tetragonal AuHfZr (I4mm); r2SCAN; unscreened free-carrier plasma energy ħω_p: 3.62 eV; minimum unscreened plasma energy over polarizations: 3.18 eV; lowest bulk plasmon energy: 13.48 eV; solar absorptivity of the opaque material: 43 %; visible light transmittance of a 10 nm film: 20 %; hyperbolic window width: 0.00 eV
cubic Cs<sub>2</sub>AgCmBr<sub>6</sub> (Fm-3m); r2SCAN+rVV10; minimum Ag–Br interatomic distance: 2.80 Å; Cm–Br nearest-neighbor distance: 2.83 Å; minimum Cs–Br interatomic distance: 3.98 Å
monoclinic C<sub>4</sub>Na<sub>2</sub>O<sub>8</sub>Pb (C2/c); r2SCAN; shear modulus: 17 GPa; Young's modulus: 44 GPa
orthorhombic Fe<sub>5</sub>Ni<sub>6</sub>Pd (Cmmm), -4.5% uniaxial strain along [100], other dimensions held; r2SCAN; net spin moment: 1.5 μB per atom